| Crystal | Space group | Functional | Remark | Result |
|---|---|---|---|---|
| Al4CsLiSb2Te4 | No. 119 | r2SCAN+rVV10 | - | cell volume 760.8 Å³; number of formula units Z 2 |
| AgIn3As2Se2 | P-4m2 | r2SCAN+rVV10 | - | cell volume (Z = 1) 223.1 Å³; volume per atom 27.89 Å³ |
| BiCoCuSn | No. 156 | vdW-DF-C09 | - | cell volume (4 atoms) 74.14 Å³ |
| Co7Y2 | No. 166 | r2SCAN | - | cell volume (hexagonal axes, Z = 6) 776.5 Å³ |
| Ag2CdI4 (silver tetraiodocadmate) | No. 111 | r2SCAN | - | cell volume 269.1 Å³; number of atoms in the cell 7 |
| Pr4W8Si8C3 | P4/mmm | r2SCAN | - | cell volume (23 atoms) 386.2 Å³ |
| Cd2SSe | No. 115 | revPBE | - | cell volume 114.0 Å³; number of formula units Z 1 |
| AuBr2ClCs | No. 8 | PBE | - | cell volume 720.7 Å³; number of atoms in the cell 20 |
| Fe2Ga | No. 62 | r2SCAN | - | cell volume (Z = 4) 150.2 Å³ |
| Nb3Rh | No. 123 | LDA | - | cell volume 64.39 Å³; number of atoms in the cell 4 |
| Hf3O8Ti | No. 42 | PBEsol | - | cell volume (48 atoms) 516.0 Å³; volume per atom 10.75 Å³ |
| Ba2GeP | No. 62 | r2SCAN+rVV10 | - | cell volume (16 atoms) 554.7 Å³ |
| BiF4In | No. 4 | SevenNet-0 (machine-learned potential) | doubtful: it relaxed to a cell whose proportions differ from the given one's by over 8% | cell volume 270.4 Å³; number of atoms in the cell 12 |
| CdS2SeTeZn3 | No. 25 | Stillinger-Weber (force field) | - | cell volume (8 atoms) 192.0 Å³ |
| Cu2Ni2O5 | No. 164 | r2SCAN+U | - | cell volume (Z = 1) 87.03 Å³; volume per atom 9.670 Å³ |
| gillespite-type CrO10Si4Sr | - | SevenNet-0 (machine-learned potential) | - | cell volume (Z = 4) 905.4 Å³; volume per atom 14.15 Å³ |
| K2S | Pnma | r2SCAN+rVV10 | - | cell volume (Z = 4) 358.0 Å³ |
| Ni2Si3Ti2Zr | No. 6 | vdW-DF | - | cell volume (Z = 1) 123.2 Å³; volume per atom 15.39 Å³ |
| LaCu4In | Cmmm | HSE03 | - | cell volume (12 atoms) 216.0 Å³; volume per atom 18.00 Å³ |
| AuBiO6Sn2 | No. 25 | PET-MAD-S 1.6 (machine-learned potential) | - | cell volume 135.2 Å³; number of atoms in the cell 10; volume per atom 13.52 Å³ |
| BaMgOS | No. 186 | r2SCAN | - | cell volume 180.8 Å³; number of formula units Z 2 |
| CsSnF3 (cesium trifluorostannate) | No. 161 | LAK | - | cell volume (hexagonal axes) 677.9 Å³; number of atoms in the cell 30 |
| AlCaMgZn | No. 216 | HSE06 | - | cell volume 344.5 Å³; number of formula units Z 4 |
| ReSSe | R3m | PBE+D3(BJ) | - | cell volume (hexagonal axes) 162.6 Å³; number of formula units Z 3; volume per atom 18.07 Å³ |
| CsCl-type TiZn | - | PBE | - | cell volume (Z = 1) 31.00 Å³; volume per atom 15.50 Å³ |
| S2Sc2Te | No. 139 | r2SCAN-L | - | cell volume 234.0 Å³; number of formula units Z 2; volume per atom 23.40 Å³ |
| NTiV2 | No. 129 | SCAN | - | cell volume 92.40 Å³; number of atoms in the cell 8 |
| B4HfInMg2 | No. 187 | r2SCAN | - | cell volume 102.1 Å³; number of atoms in the cell 8; volume per atom 12.76 Å³ |
| MnTa2O6 | P-31m | r2SCAN+U | - | cell volume 108.9 Å³; number of atoms in the cell 9; volume per atom 12.10 Å³ |
| Ge3Ir4Ni4Si5 | No. 6 | PBEsol | - | cell volume 216.8 Å³; number of atoms in the cell 16 |
| Rb5AuI4 | I4/mmm | r2SCAN+D3(BJ) | - | cell volume (Z = 2) 954.2 Å³ |
| rock-salt strontium monosulfide | - | SevenNet-0 (machine-learned potential) | - | cell volume (Z = 4) 223.1 Å³ |